Simulation summary

Calculations on Y(HF)(BF4)2F (P2_1/m) with r2SCAN yield a valence-band separation E_v1 − E_v2 of 0.05 eV.

Calculations on BiGa2SbO8 (Cmmm) with r2SCAN yield a valence-band separation E_v1 − E_v2 of 0.52 eV.

Calculations on SrSiAs2 (C2/c) with r2SCAN+rVV10 yield a valence-band separation E_v1 − E_v2 of 0.00 eV.

With r2SCAN, we obtain for Ba2CdZnO2Se2 (P3m1) a valence-band separation E_v1 − E_v2 of 0.00 eV.

With r2SCAN, we obtain for Tb2SnS5 (Pbam) a valence-band separation E_v1 − E_v2 of 0.13 eV.

With r2SCAN, we obtain for rhombohedral dysprosium oxyfluoride a valence-band separation E_v1 − E_v2 of 0.41 eV.

With r2SCAN, we obtain for Ra2ThO4 (Pbam) a valence-band separation E_v1 − E_v2 of 0.00 eV.

With r2SCAN, we obtain for YCuS2 (Pnma) a valence-band separation E_v1 − E_v2 of 0.00 eV.

Calculations on Na3Li2I3Br2 (I4/mmm) with r2SCAN+rVV10 yield a valence-band separation E_v1 − E_v2 of 0.00 eV.

With r2SCAN+rVV10, we obtain for FrCuAu2S2 (C2/m) a valence-band separation E_v1 − E_v2 of 0.49 eV.

With r2SCAN+rVV10, we obtain for Na2PbHfCl8 (P2/m) a valence-band separation E_v1 − E_v2 of 0.79 eV.

With r2SCAN+rVV10, we obtain for TlSmGeS4 (P2_1/m) a valence-band separation E_v1 − E_v2 of 0.00 eV.

With r2SCAN+rVV10, we obtain for Tl2PtAs2S6 (P-3) a valence-band separation E_v1 − E_v2 of 0.41 eV.

Calculations on weberite-type La3NbO7 (Pnma) with r2SCAN yield a valence-band separation E_v1 − E_v2 of 0.00 eV.

Calculations on ordered GeTe0.875Se0.125 (R3m) with r2SCAN+rVV10 yield a valence-band separation E_v1 − E_v2 of 0.15 eV.

With r2SCAN, we obtain for Al2CO (aluminum monoxycarbide) (P-4m2) a valence-band separation E_v1 − E_v2 of 1.14 eV.

Calculations on KScMo2O8 (potassium scandium molybdate) (P-3m1) with r2SCAN yield a valence-band separation E_v1 − E_v2 of 0.01 eV.

Calculations on Ba4OSe2S (Imma) with r2SCAN+rVV10 yield a valence-band separation E_v1 − E_v2 of 0.01 eV.

With r2SCAN, we obtain for Na2LiRhH6 (P-3m1) a valence-band separation E_v1 − E_v2 of 0.00 eV.

Calculations on C4H12B10O4 (P-1) with r2SCAN+rVV10 yield a valence-band separation E_v1 − E_v2 of 0.07 eV.

With r2SCAN, we obtain for Na2Mg2US6 (C2/m) a valence-band separation E_v1 − E_v2 of 0.23 eV.

Calculations on LaMg3Bi3 (P63/m) with r2SCAN+rVV10 yield a valence-band separation E_v1 − E_v2 of 0.35 eV.

Calculations on Li2SrSiO4 (lithium strontium orthosilicate) (P3_121) with r2SCAN yield a valence-band separation E_v1 − E_v2 of 0.00 eV.

With r2SCAN, we obtain for FrRbAu2 (Amm2) a valence-band separation E_v1 − E_v2 of 2.42 eV.